{"formula": "K2TaNbO6", "sg": "Pm", "xc": "MACE-MPA-0 (machine-learned potential)", "conventional cell volume (10 atoms) [Å³]": 134.0, "volume per atom [Å³]": 13.40}
{"formula": "cadmium pyroniobate", "sg": "No. 227", "xc": "PET-OMAD-S+D3(BJ) (machine-learned potential)", "volume of the conventional unit cell [Å³]": 1097, "number of formula units Z": 8}
{"formula": "KZnN", "sg": "No. 139", "xc": "r2SCAN", "unit-cell volume [Å³]": 536.6, "number of atoms in the cell": 24}
{"formula": "K₂ZnF₂Cl₂", "sg": "No. 139", "xc": "PET-MAD-S 1.6 (machine-learned potential)", "unit cell volume [Å³]": 324.7, "number of atoms in the cell": 14, "volume per atom [Å³]": 23.19}
{"formula": "Cu₂AuInS₄", "sg": "No. 121", "xc": "r2SCAN", "unit cell volume (16 atoms) [Å³]": 325.9}
{"formula": "Tl₄SrU₃O₁₂", "sg": "No. 229", "xc": "r2SCAN", "volume of the conventional unit cell [Å³]": 672.4, "number of atoms in the cell": 40}
{"formula": "Ba₂AuCuP₂", "sg": "No. 187", "xc": "PET-OMat-S (machine-learned potential)", "unit cell volume (6 atoms) [Å³]": 151.4}
{"formula": "sodium niobium oxide", "sg": "No. 161", "xc": "PET-OMat-S (machine-learned potential)", "cell volume V (hexagonal axes, 30 atoms) [Å³]": 377.7, "volume per atom [Å³]": 12.59}
{"formula": "C₁₈H₁₆O₂", "sg": "No. 14", "xc": "SevenNet-l3i5+D3(BJ) (machine-learned potential)", "remark": "doubtful: it relaxed to a cell whose proportions differ from the given one's by over 8%", "volume of the unit cell (Z = 2) [Å³]": 660.8, "volume per atom [Å³]": 9.178}
{"formula": "K₄CuOF₄", "sg": "No. 129", "xc": "r2SCAN", "cell volume V (Z = 2) [Å³]": 344.0}
{"formula": "Ge3Si3C2", "sg": "R3m", "xc": "HSE03", "unit cell volume (hexagonal axes) [Å³]": 380.8, "number of formula units Z": 3}
{"formula": "CsCl-type LaMg", "xc": "PET-OMATPES (a learned potential that was trained on r2SCAN), at its own relaxed structure and not DFT's", "volume of the conventional unit cell (2 atoms) [Å³]": 62.84}
{"formula": "LaZn₃Ga", "sg": "No. 107", "xc": "r2SCAN", "unit-cell volume (Z = 2) [Å³]": 194.1}
{"formula": "CsRb₂AuF₄", "sg": "No. 44", "xc": "PBE0", "unit cell volume (16 atoms) [Å³]": 366.0}
{"formula": "Ru₃Ag₂Cu₂", "sg": "No. 2", "xc": "PBEsol", "cell volume (Z = 1) [Å³]": 97.16}
{"formula": "Zr₂MoC₃", "sg": "No. 71", "xc": "r2SCAN", "cell volume (12 atoms) [Å³]": 144.0, "volume per atom [Å³]": 12.00}
{"formula": "3C-silicon carbide", "sg": "No. 216", "xc": "PBE+D3(BJ)", "unit cell volume [Å³]": 82.79, "number of formula units Z": 4}
{"formula": "BeCdSn₂Sb₄", "sg": "No. 82", "xc": "PBEsol", "cell volume V (Z = 2) [Å³]": 491.7, "volume per atom [Å³]": 30.73}
{"formula": "Ba₂CeUS₆", "sg": "No. 14", "xc": "r2SCAN+rVV10", "volume of the conventional unit cell [Å³]": 566.8, "number of atoms in the cell": 20}
{"formula": "SrMgSiSe₄", "sg": "No. 40", "xc": "PBE", "cell volume V [Å³]": 776.2, "number of formula units Z": 4}
{"formula": "Cu2AlBS4", "sg": "I-4", "xc": "PBEsol", "unit cell volume [Å³]": 253.4, "number of atoms in the cell": 16}
{"formula": "CuPdCo8Ni", "sg": "Cm", "xc": "HSE06", "remark": "doubtful: it relaxed to a cell whose proportions differ from the given one's by over 8%", "unit cell volume (22 atoms) [Å³]": 271.5}
{"formula": "Mg2Si", "sg": "Fm-3m", "xc": "LAK", "cell volume V [Å³]": 251.7, "number of formula units Z": 4}
{"formula": "CuCo₃O₇", "sg": "No. 2", "xc": "r2SCAN", "cell volume (Z = 2) [Å³]": 193.4, "volume per atom [Å³]": 8.790}